First-principles data

WIrO4 in Cmmm, no. 65 by LDA => cell volume (12 atoms) 127.9 Å³
LuSc3O6 in R-3, no. 148 by HSE06 => cell volume (hexagonal axes, Z = 3) 390.0 Å³
NaNO2 in Imm2 by r²SCAN => cell volume 103.0 Å³, number of atoms in the cell 8, volume per atom 12.87 Å³
NbNCl in Pmn21, no. 31 by r²SCAN => cell volume (6 atoms) 121.9 Å³, volume per atom 20.31 Å³
ScPdH3 in Cmcm, no. 63 by r²SCAN => cell volume 179.4 Å³, number of formula units Z 4, volume per atom 8.970 Å³
LiMgMo2N4 in P-3m1, no. 164 by r²SCAN => cell volume (Z = 1) 76.64 Å³
YGaAlAs3 in C2221, no. 20 by PBEsol => cell volume 621.3 Å³, number of formula units Z 4
MoSnS4 in I-4 by PET-OMat-S (machine-learned potential) => cell volume 389.8 Å³, number of formula units Z 2